Simulation summary

CdHg3S3Te (No. 31) by PBEsol -> bulk modulus B0 54 GPa
Y2RuAu (P4/mmm) by r2SCAN -> shear elastic modulus 39.3 GPa, Young's modulus E 105 GPa, Poisson ratio (ν) 0.33, density 9.28 g/cm³, bulk modulus (K) 104 GPa, universal anisotropy index A^U 0.26
CaMoF6 (No. 12) by r²SCAN+U -> magnitude of the Mo quadrupole coupling constant 9.08 MHz, Mo NQR frequency ν_NQR (highest line) 2.72 MHz
Nb5Si (Cmmm) by r2SCAN -> Nb 4d orbital occupancy per atom 4.2, niobium 4d band centre (filled states only, Fermi level at zero) -1.89 eV, Si 3p orbital occupancy per atom 2.9, silicon 3p band centre (filled states only, Fermi level at zero) -3.37 eV
YCu4Au8 (I4/mmm) by r2SCAN -> calculated E_gap 0.00 eV
GdMg2Ru (No. 63) by r2SCAN -> density 5.92 g/cm³, energy relative to competing phases 35 meV/atom, energy of cohesion 3.57 eV atom⁻¹, N(EF) 0.58 per eV per atom
Cu2CoSiS4 (No. 31) by r2SCAN -> electron effective mass along [100] 2.8 m_e, electron effective mass along c 9.7 m_e, electron effective mass along b 14 m_e
germanium monosulfide (GeS) (No. 63), (010) slab by r²SCAN+rVV10 -> surface energy per unit area 0.13 J m⁻²
Fe3RuAl4 (P4/mmm) by r2SCAN -> calculated E_gap 0.00 eV
Ni3Cu (No. 194) by r2SCAN -> Ni 3d orbital occupancy per atom 8.9, nickel 3d band centre (filled states only, Fermi level at zero) -1.98 eV, Cu 3d orbital occupancy per atom 9.7, copper 3d band centre (filled states only, Fermi level at zero) -3.00 eV
Y3Pt2 (No. 164) by r2SCAN -> NN Y–Pt separation 2.95 Å
RbLaS2 (R-3m) by r²SCAN+rVV10 and r²SCAN -> Fröhlich α (electrons) 2.39, conduction-band polaron binding energy 83 meV, e⁻ polaron eff. mass 1.1 m_e, Fröhlich coupling constant α for holes 3.16, hole polaron stabilization energy 110 meV, m_pol (holes) 2.6 m_e
CoIn3 (No. 136), hole carriers by r²SCAN + spin-orbit coupling (remark: The undoped crystal's own electrons and holes change the coefficient by 10 μV/K or more up to 10²¹ per cm³ at 300 K, up to 10²¹ at 600 K and up to 10²¹ at 900 K, and the second set's often at heavier doping and lower temperature too. Those values, of which some even have their sign reversed, hang on the overlap, and on giving electrons and holes the same relaxation time) -> Seebeck coefficient at 600 K and a carrier concentration of 1e+18 cm⁻³ -21 uV/K, Seebeck coefficient at 600 K and a carrier concentration of 1e+19 cm⁻³ -21 uV/K, Seebeck coefficient at 600 K and a carrier concentration of 1e+20 cm⁻³ -21 uV/K, Seebeck coefficient at 600 K and a carrier concentration of 1e+21 cm⁻³ -24 uV/K
Ba2ThRuO6 (No. 12) by r²SCAN shifted to the HSE06 gap -> calculated optical absorption onset relative to Eg 0.10 eV, optical absorption edge at 10 μm⁻¹ (direct transitions only) 3.35 eV, 589 nm absorption coefficient due to k-conserving transitions 3.6 per μm, ideal PCE at 0.5 μm absorber thickness (direct transitions only) 18.5 %
tetragonal MoO2(101) deposited on grossite CaAl4O7(110) by r²SCAN+rVV10 -> shortest interatomic distance across the interface 1.76 Å, interface dipole 0.09 eV
β-TeO3(01-12) grown on cubic LiCl(100) by r²SCAN+rVV10 with HSE06 band edges -> valence-band edge of TeO3 above that of LiCl -1.95 eV, conduction-band edge of TeO3 above that of LiCl -6.70 eV
SnMo2S3Se3 (No. 156) by r²SCAN+D3(BJ) -> ΔHf -0.56 eV atom⁻¹
TiMoFe2As4 (No. 6) by HSE06 -> calculated E_gap 0.00 eV
Sc5NpN6 (No. 12) by r2SCAN -> free-carrier plasma frequency 2.85 eV, root-mean-square Fermi velocity 4.60 ×10⁵ m/s, figure of merit ρ0λ 28.6 ×10⁻¹⁶ Ω m², lowest Drude plasma frequency 2.48 eV, ωp,max 3.08 eV, ρ0λ along the best axis 24.6 ×10⁻¹⁶ Ω m²
SrSiTeO6 (No. 149), at 600 K by r2SCAN -> 3rd-order/2nd-order force ratio in percent for thermal displacements with classical statistics 16, four-phonon share of heat-carrying phonon scattering in per cent 10, wave-like tunneling share of κL in percent 7
BaAl2As2 (P21/c) by r²SCAN+rVV10 -> mean Bader effective charge QB of Ba 1.37 e, mean Bader effective charge QB of Al 1.36 e, mean Bader effective charge QB of As -2.04 e
Ca5Po4Se (No. 71) by r²SCAN+rVV10 -> electron effective mass along b 0.33 m_e, electron effective mass along [100] 0.41 m_e, electron effective mass along c 0.55 m_e
MoCuAl (No. 69) by optPBE-vdW -> electronic density of states near the Fermi level (within about 0.2 eV) 0.547 states/eV per atom
LuFeC (No. 131) by r2SCAN -> volume 14.8 Å³/atom
TiSnSe4 (C2/m) by r²SCAN+rVV10 -> NN Ti–Se separation 2.58 Å, NN Sn–Se separation 2.68 Å
WPtNi2 (No. 119) by r2SCAN -> lowest zone-center optical phonon frequency (negative if imaginary) 142.5 cm-1
C14H12CoN2O10 (No. 2) by r²SCAN+rVV10 -> density-of-states mass of conduction electrons 1.7 m_e, conduction band effective density of states Nc at 300 K 5.8e+19 cm^-3, energy separation to the next conduction band of the same spin 0.02 eV, E_CBM(opposite spin) − E_CBM 0.01 eV, DOS effective mass m*_DOS (holes) 19 m_e, effective DOS Nv (T = 300 K) 2e+21 cm^-3
Eu2AmTaO6 (No. 14) by r2SCAN -> spin splitting between the valence band edges 3.43 eV, spin splitting between the conduction band edges 1.20 eV
C5H4MgN2O5 (No. 4) by r²SCAN and r²SCAN+rVV10 (remark: signs depend on the cell's orientation) -> ionic Pockels coefficient r63 -1.11 pm/V, ionic Pockels coefficient r52 -1.06 pm/V, ionic Pockels coefficient r41 -0.41 pm/V, ionic Pockels coefficient r22 0.51 pm/V, ionic Pockels coefficient r43 -0.04 pm/V, ionic Pockels coefficient r32 -0.28 pm/V
Cr2CP2 (No. 12), on the lattice of V2CP2 by r²SCAN+D3(BJ) -> electronic density of states near the Fermi level (within about 0.2 eV) 0.845 states/eV per atom
Cu2GaAlSe4 (No. 121), F_Se center, in the growth that favours it most by r²SCAN with HSE06 band edges -> E_form at the VBM (q = +1) 1.51 eV, E_form at the VBM (q = 0) 2.35 eV, E_form at the VBM (q = -1) 3.32 eV
Al4NP2Sb (P-4m2), +1.6% biaxial strain in the (110) plane, other dimensions held by HSE06 -> calculated min. direct gap 0.768 eV, elastic strain energy 6.185 meV/atom, average of the two in-plane principal stresses (tension taken as positive) 3.159 GPa